Simulation summary

At the r²SCAN level, AlAu5Cu (space group No. 63) shows an interband ε2 (0.5 eV) of 84, an interband ε2 (0.75 eV) of 62, an interband ε2 (1 eV) of 53, an interband ε2 (1.25 eV) of 35, an interband ε2 (1.5 eV) of 21 and an interband ε2 (2 eV) of 15.
According to r²SCAN, NiSc4Ge8 (space group No. 25) has an interband ε2 (0.5 eV) of 86, an interband ε2 (0.75 eV) of 51, an interband ε2 (1 eV) of 33, an interband ε2 (1.25 eV) of 24, an interband ε2 (1.5 eV) of 25 and an interband ε2 (2 eV) of 21.
At the r²SCAN level, ScNi5 (space group P6/mmm) shows an interband ε2 (0.5 eV) of 94, an interband ε2 (0.75 eV) of 62, an interband ε2 (1 eV) of 43, an interband ε2 (1.25 eV) of 34, an interband ε2 (1.5 eV) of 27 and an interband ε2 (2 eV) of 23.
At the r²SCAN level, GaAu4Sb (space group No. 2) shows an interband ε2 (3 eV) of 8.0 and an interband ε2 (5 eV) of 5.0.
At the r²SCAN level, Zn2Ru2Y2C (space group No. 12) shows an interband ε2 (3 eV) of 13 and an interband ε2 (5 eV) of 6.6.
According to r²SCAN, GaNi2Hf2 (space group No. 65) has an interband ε2 (3 eV) of 16 and an interband ε2 (5 eV) of 11.
At the r²SCAN level, Ni9FeTa2 (space group No. 123) shows an interband ε2 (3 eV) of 24 and an interband ε2 (5 eV) of 7.7.
According to r²SCAN, ZnPd2Sc (space group No. 139) has an interband ε2 (3 eV) of 11 and an interband ε2 (5 eV) of 10.
At the r²SCAN level, Rh2Mg2P (space group No. 127) shows an interband ε2 (3 eV) of 15 and an interband ε2 (5 eV) of 6.8.
According to r²SCAN, PtNi4La2As3 (space group No. 115) has an interband ε2 (0.5 eV) of 46, an interband ε2 (0.75 eV) of 24, an interband ε2 (1 eV) of 22, an interband ε2 (1.25 eV) of 30, an interband ε2 (1.5 eV) of 24 and an interband ε2 (2 eV) of 15.
According to r²SCAN, Ru2WTa3 (space group No. 123) has an interband ε2 (3 eV) of 23 and an interband ε2 (5 eV) of 17.
According to r²SCAN, Pd3CdO4 (space group No. 223) has an interband ε2 (0.5 eV) of 19, an interband ε2 (0.75 eV) of 7.7, an interband ε2 (1 eV) of 6.6, an interband ε2 (1.25 eV) of 13, an interband ε2 (1.5 eV) of 12 and an interband ε2 (2 eV) of 12.
According to r²SCAN, Al3MgLa (space group No. 119) has an interband ε2 (0.5 eV) of 64, an interband ε2 (0.75 eV) of 33, an interband ε2 (1 eV) of 35, an interband ε2 (1.25 eV) of 38, an interband ε2 (1.5 eV) of 29 and an interband ε2 (2 eV) of 27.
At the r²SCAN level, Ti2RhSn (space group P4/mmm) shows an interband ε2 (3 eV) of 15 and an interband ε2 (5 eV) of 11.
According to r²SCAN+rVV10, In3BiTe2 (space group No. 139) has an interband ε2 (3 eV) of 14 and an interband ε2 (5 eV) of 5.0.
According to r²SCAN, RhNi6Fe (space group No. 187) has an interband ε2 (3 eV) of 14 and an interband ε2 (5 eV) of 5.2.
At the r²SCAN level, InCuAu2 (space group No. 119) shows an interband ε2 (3 eV) of 7.5 and an interband ε2 (5 eV) of 4.4.
According to r²SCAN, ZnPt2Y4 (space group No. 166) has an interband ε2 (3 eV) of 4.7 and an interband ε2 (5 eV) of 10.
According to r²SCAN, SnAu5Sr6 (space group No. 71) has an interband ε2 (0.5 eV) of 45, an interband ε2 (0.75 eV) of 36, an interband ε2 (1 eV) of 37, an interband ε2 (1.25 eV) of 20, an interband ε2 (1.5 eV) of 13 and an interband ε2 (2 eV) of 5.6.
At the r²SCAN level, Ni3La3Ge (space group No. 12) shows an interband ε2 (0.5 eV) of 87, an interband ε2 (0.75 eV) of 53, an interband ε2 (1 eV) of 40, an interband ε2 (1.25 eV) of 32, an interband ε2 (1.5 eV) of 26 and an interband ε2 (2 eV) of 19.
At the r²SCAN level, Ru2DyGe2 (space group No. 139) shows an interband ε2 (0.5 eV) of 30, an interband ε2 (0.75 eV) of 35, an interband ε2 (1 eV) of 18, an interband ε2 (1.25 eV) of 13, an interband ε2 (1.5 eV) of 10 and an interband ε2 (2 eV) of 16.
According to r²SCAN, Sn3InMg2 (space group No. 65) has an interband ε2 (3 eV) of 11 and an interband ε2 (5 eV) of 1.9.
At the r²SCAN level, Ru3VNb2 (space group No. 51) shows an interband ε2 (0.5 eV) of 76, an interband ε2 (0.75 eV) of 64, an interband ε2 (1 eV) of 47, an interband ε2 (1.25 eV) of 43, an interband ε2 (1.5 eV) of 41 and an interband ε2 (2 eV) of 38.
According to r²SCAN, ZnAu3Cu3 (space group No. 176) has an interband ε2 (3 eV) of 6.5 and an interband ε2 (5 eV) of 4.9.
According to r²SCAN+rVV10, RhPdTe6 (space group No. 148) has an interband ε2 (0.5 eV) of 61, an interband ε2 (0.75 eV) of 56, an interband ε2 (1 eV) of 60, an interband ε2 (1.25 eV) of 47, an interband ε2 (1.5 eV) of 40 and an interband ε2 (2 eV) of 27.
At the r²SCAN level, Ag4AuBi (space group Pmma) shows an interband ε2 (3 eV) of 7.3 and an interband ε2 (5 eV) of 4.0.
According to r²SCAN, LaNiRhSbAs (space group P4/nmm) has an interband ε2 (0.5 eV) of 39, an interband ε2 (0.75 eV) of 51, an interband ε2 (1 eV) of 37, an interband ε2 (1.25 eV) of 25, an interband ε2 (1.5 eV) of 19 and an interband ε2 (2 eV) of 18.
At the r²SCAN level, SnZn3Sr2 (space group No. 69) shows an interband ε2 (0.5 eV) of 58, an interband ε2 (0.75 eV) of 47, an interband ε2 (1 eV) of 31, an interband ε2 (1.25 eV) of 29, an interband ε2 (1.5 eV) of 24 and an interband ε2 (2 eV) of 11.
According to r²SCAN+rVV10, RhTe2S6 (space group No. 12) has an interband ε2 (3 eV) of 15 and an interband ε2 (5 eV) of 11.
At the r²SCAN level, Mg4CuZn (space group I422) shows an interband ε2 (3 eV) of 5.2 and an interband ε2 (5 eV) of 1.5.
According to r²SCAN, PdZr6N (space group No. 2) has an interband ε2 (3 eV) of 14 and an interband ε2 (5 eV) of 7.8.
According to r²SCAN, Ta3VMo2 (space group P4/mmm) has an interband ε2 (3 eV) of 20 and an interband ε2 (5 eV) of 17.